Compound & Symmetry & Case & Theory & Remark & Result \\
\hline
MnRu3 & Pmmn & +2.4% biaxial strain in the (001) plane, other dimensions held & r2SCAN & doubtful & nearest-neighbor distance averaged over all atoms 2.638 Å; minimum first-shell coordination distance d_min of Mn 2.627 Å; distance from Mn to its farthest first-shell neighbor 2.724 Å \\
Ti5Fe4Rh(110) slab & P4/mmm & 4.2 Å film & PBEsol & - & nearest-neighbor distance averaged over all atoms 2.366 Å; geometric slab thickness excluding atomic radii 2.111 Å; separation of the closest pair of atoms 2.343 Å \\